DFT results

Calculations on Sn2O3 (R-3) with r2SCAN+rVV10 yield a constant-volume specific heat (Cv, 298 K) of 0.344 J g⁻¹ K⁻¹.

Calculations on BiIn3Se6 (P2_1/m) with r2SCAN+rVV10 yield a calculated VBM–CBM gap of 1.35 eV.

With r2SCAN, we obtain for Na4Au2SbP (Amm2) a me* (DOS) of 0.36 mₑ, an electron effective density of states (Nc) at 300 K of 5.5e+18 per cm³, an energy of the next conduction band above the lowest one of 0.36 eV, an effective mass (holes) of 0.45 mₑ, a mdh* of 0.83 mₑ and a hole effective density of states (Nv) at 300 K of 1.9e+19 per cm³.

With r2SCAN, we obtain for LiTa2Ru3 (P4/mmm) a zz component of the Li electric-field-gradient tensor in its principal axis system of 0.07 ×10²¹ V/m², an EFG asymmetry (Li) of 0.00, a Li quadrupolar coupling magnitude of 0.064 MHz, a highest Li NQR frequency of 0.032 MHz, a zz component of the Ta electric-field-gradient tensor in its principal axis system of 7.06 ×10²¹ V/m² and an EFG asymmetry (Ta) of 0.00.

With r2SCAN with hybrid band edges, we obtain for amorphous Sc0.9Ti0.1O1.55 on 4H-SiC (remark: a learned potential made the glass; this method failed a lab check: barrier for electrons) a CBO (barrier for electrons) of 0.515 eV.

Calculations on Ca3LaP2N (Immm) with r2SCAN shifted to the HSE06 gap yield a long-wavelength limit of the optical refractive index n∞ of 2.70, a clamped-ion dielectric permittivity ε(∞) of 7.31, a RI at 589 nm of 3.12, an optical birefringence (λ → ∞) of 0.190, a Δn(589 nm) of 0.448 and a threshold energy for direct absorption of 1 per micrometer of 2.18 eV.

Calculations on ZnIn2TeSe3 (P2/m) with HSE06 yield a calculated Eg^dir of 1.48 eV.

Calculations on Ca2Cu3AuGe4 (P-4m2) with r2SCAN yield a resistivity–mean free path product along the worst axis of 16.2 ×10⁻¹⁶ Ω m².

With r2SCAN shifted to the HSE06 gap, we obtain for Na2DyBiS4 (P2/m) (remark: 4f levels left out) a threshold energy for direct absorption of 1 per micrometer of 3.05 eV, a calculated offset of the absorption onset above the band gap of 0.32 eV, a threshold energy for direct absorption of 10 per micrometer of 3.60 eV, an optical absorption coefficient for vertical transitions at a wavelength of 589 nm of 0.00 per μm and a limiting efficiency of a 0.5-micrometre-thick solar cell based on the direct absorption spectrum of 4.0 %.

With PET-MAD-S 1.6 (machine-learned potential), we obtain for LiRhF4 (Cmmm) (+2.4% uniaxial strain along [010]) (remark: without LO-TO splitting) a highest phonon wavenumber at q = 0 (without LO–TO splitting) of 562 cm⁻¹.

With r2SCANh, we obtain for Cd2Zn4S2TeSe3 (Cm) a calculated VBM–CBM gap of 1.81 eV.

Calculations on KCd4P3 (R-3m) with r2SCAN yield a clamped-ion dielectric permittivity ε(∞) of 10.6, an ionic permittivity of 16.3, a refractive index of 3.25, a birefringence Δn of 0.806, a reflectivity below the band gap of 0.280 and an electronic polarizability αe of 35.7 Å³ per formula unit.